Bi3MnSe6 (R3); r2SCAN+rVV10; rigidity modulus: 11.1 GPa; Young's modulus: 31.1 GPa; ν: 0.40; density ρ: 6.87 g/cc; bulk modulus −V(∂P/∂V): 53.9 GPa; universal elastic anisotropy index: 0.76
ZnSe0.0625Te0.9375/CdS0.75Te0.25 on ZnTe(001); HSE06+SOC; Ec(CdS₀.₇₅Te₀.₂₅) - Ec(ZnSe₀.₀₆₂₅Te₀.₉₃₇₅): -1.115 eV; Ev(ZnSe₀.₀₆₂₅Te₀.₉₃₇₅) - Ev(CdS₀.₇₅Te₀.₂₅): 0.636 eV; theoretical Eg(ZnSe₀.₀₆₂₅Te₀.₉₃₇₅): 1.892 eV; theoretical Eg(CdS₀.₇₅Te₀.₂₅): 1.414 eV
Sr₂CoScO₆ (No. 12); r2SCAN+U; Co 3d orbital occupancy per atom: 6.8; DOS-weighted average of E − EF over occupied Co 3d states: -4.23 eV; Sc 3d orbital occupancy per atom: 1.3; DOS-weighted average of E − EF over occupied Sc 3d states: -2.80 eV; O 2p orbital occupancy per atom: 5.0; DOS-weighted average of E − EF over occupied O 2p states: -2.19 eV
Ti₈Al₃ (No. 12), Ga-for-Al substitution (next to 12 Ti), 1/9 substitution; HSE06; mean density of states in a window of roughly ±0.4 eV centred on EF: 0.637 states/eV per atom
LiAuS (No. 70); r2SCAN+SOC; spin splitting of the valence band: 0.00 meV; valence-band spin-splitting constant: 0.00 eV Å; conduction-electron spin splitting: 0.00 meV; spin-splitting parameter α of the conduction band: 0.00 eV Å
Sc₈Ga₂Si (No. 12); r2SCAN; magnetization M: 0.19 μB/atom
Ag₃Al₂GaO₆ (No. 12); vdW-DF2; electron effective mass: 0.35 m₀
Ta3VAu2 (P1); HSE06; theoretical VBM–CBM gap: 0.00 eV
gallium(III) arsenide (GaAs), As on the Ga site complexed with a Sn-for-Ga substitution; r2SCAN; lowest energy found relative to the nearest-neighbour configuration for defects 5.67 Å apart in charge state +3: -0.13 eV
ordered BaSe₀.₈Te₀.₂ (No. 87); PBEsol; elastic stiffness constant C13: 12.45 GPa; elastic stiffness constant C33: 88.78 GPa; elastic stiffness constant C44: 14.26 GPa; Hill-averaged Poisson ratio: 0.263; longitudinal sound velocity vl (polycrystalline): 3.603 km/s; polycrystalline transverse sound velocity: 2.045 km/s
FeNi5Al4 (P4/mmm); r2SCAN; magnetization M: 0.39 μB/atom
SnGeSi6 (P-42m), +2.4% biaxial strain in the (001) plane; r2SCAN; volume: 22.7 Å3/atom